DFT results

When Yb2MgS4 (space group Fd-3m) is calculated with r2SCAN shifted to the HSE06 gap, the long-wavelength index of refraction is 2.61, the ε$_{∞}$ is 6.81, the refractive index at 589 nm is 3.37, the photon energy at which the direct absorption coefficient reaches 1 μm⁻¹ is 2.29 eV, the theoretical energy difference ΔE (absorption onset minus band gap) is 0.05 eV and the photon energy at which the direct absorption coefficient reaches 10 μm⁻¹ is 2.40 eV. We ran r2SCAN shifted to the HSE06 gap on 6-MnP4 (space group P-1) and found that its long-wavelength index of refraction is 3.69, its ε$_{∞}$ is 13.6, its refractive index at 589 nm is 4.30, its optical anisotropy Δn in the long-wavelength limit is 0.107, its optical anisotropy Δn (589 nm) is 0.366 and its photon energy at which the direct absorption coefficient reaches 1 μm⁻¹ is 1.92 eV. We ran r2SCAN shifted to the HSE06 gap on Cd4OF6 (space group P42/nmc) and found that its long-wavelength index of refraction is 1.66, its ε$_{∞}$ is 2.77, its refractive index at 589 nm is 1.69, its optical anisotropy Δn in the long-wavelength limit is 0.009, its optical anisotropy Δn (589 nm) is 0.011 and its Abbe number is 36. We ran r2SCAN shifted to the HSE06 gap on SrTa2N4 (space group Cmcm) and found that its long-wavelength index of refraction is 3.07, its ε$_{∞}$ is 9.43, its refractive index at 589 nm is 3.47, its optical anisotropy Δn in the long-wavelength limit is 0.458, its optical anisotropy Δn (589 nm) is 0.962 and its photon energy at which the direct absorption coefficient reaches 1 μm⁻¹ is 1.47 eV.